Computed values

K2InGaS4 (C2/c) by r²SCAN → unit cell volume 1708 Å³, number of formula units Z 8
Hf2SiPTe2 (P-4m2, tetragonal) by rev-vdW-DF2 → volume of the unit cell (Z = 1) 134.9 Å³